Computed values

When the tetragonal MgHg₄S₅ (001) surface [I4̄m2, #119] (terminated by half a layer of Hg, with S, Hg, S and Mg beneath, from the bulk band edges) is calculated with DFT-HSE06, the surface electron affinity is 4.99 eV. When the hexagonal CaP (112̄0) surface [P6̄2m, #189] (terminated by 2 Ca, with Ca and 6 P beneath, from the bulk band edges) is calculated with DFT-HSE06 (remark: The ionisation energy lies outside the usual range, so it may be wrong), the surface electron affinity is 1.25 eV.